{"formula": "Mn4SSeTe2", "sg": "R3m", "xc": "LAK", "remark": "another spin order may be lower", "net moment [μB/formula unit]": 20.00}
{"formula": "Br2PdSe6", "sg": "P-1", "xc": "r2SCAN+rVV10", "total spin moment [μB/formula unit]": 0.00}
{"formula": "Al2CoO8S", "sg": "Cmmm", "xc": "HSEsol", "remark": "another spin order may be lower", "net moment [μB/formula unit]": 1.00}
{"formula": "PbFCl-type lanthanum fluoride sulfide", "xc": "r2SCAN meta-GGA", "net moment [μB/formula unit]": 0.00}
{"formula": "Al3LaO12Sr3Ta", "sg": "Cmmm", "xc": "r2SCAN meta-GGA", "magnetic moment per formula unit [μB]": 0.90}
{"formula": "CN2Ta2W", "sg": "P3m1", "xc": "r2SCAN meta-GGA", "net magnetic moment [μB per formula unit]": 0.00}
{"formula": "KRbMnF5", "sg": "Pmmm", "xc": "LDA+U", "remark": "another spin order may be lower", "net moment [μB/formula unit]": 4.0}
{"formula": "CuMgNbO6Ti", "sg": "R-3", "xc": "r2SCAN+U", "magnetic moment [μB/formula unit]": 0.00}
{"formula": "CoMo3", "sg": "P4/mmm", "xc": "r2SCAN meta-GGA", "remark": "another spin order may be lower", "M_tot per f.u. [μ_B]": 2.47}
{"formula": "Al26GaP27", "sg": "F-43m", "xc": "B3LYP", "net magnetic moment [μB per formula unit]": 0.00}
{"formula": "BiNa2Sb", "sg": "P212121", "xc": "r2SCAN+rVV10", "total spin moment [μB per formula unit]": 0.00}
{"formula": "Ag7CaO28P8", "sg": "C2", "xc": "r2SCAN meta-GGA", "remark": "the magnetic order is undecided", "magnetic moment per formula unit [μB]": 1.00}
{"formula": "EuIr2Si2", "sg": "I4/mmm", "xc": "DFT (PBEsol)", "remark": "in its own antiferromagnetic order", "magnetic moment [μB per formula unit]": 0.00}
{"formula": "BaMoSe4", "sg": "I41/a", "xc": "r2SCAN meta-GGA", "magnetic moment per formula unit [μB]": 0.00}
{"formula": "Ca5N6Si2", "sg": "C2/c", "xc": "r2SCAN+rVV10", "total magnetization [μB per formula unit]": 0.00}
{"formula": "Be2CaSb2", "sg": "P-3m1", "xc": "r2SCAN meta-GGA", "total spin moment per formula unit [μB]": 0.00}